At the r2SCAN+rVV10 level, Y2HgI6 (P-31m) shows an average electron effective mass of 1.10 m0.

According to r2SCAN+SOC, conduction electrons in CuInZrSeS2 (Cmcm) (remark: The undoped crystal's own electrons and holes change the coefficient by 10 μV/K or more up to 10¹⁸ per cm³ at 600 K and up to 10¹⁹ at 900 K, and the second set's often at heavier doping and lower temperature too. Those values hang on the gap, and on giving electrons and holes the same relaxation time. r2SCAN usually makes a gap too narrow) has a largest ratio of power factor to scattering time at room temperature of 18 ×10¹⁰ W/(m K² s), a largest ratio of power factor to scattering time at 600 K of 42 ×10¹⁰ W/(m K² s) and a largest ratio of power factor to scattering time at 900 K of 59 ×10¹⁰ W/(m K² s).

At the r2SCAN+rVV10 level, CaSn2P2 (R-3m) shows a calculated electronic band gap of 0.00 eV.

At the r2SCAN level, Sr3Ag2Al7 (R-3m) shows a D(E_F) of 0.40 per eV per atom.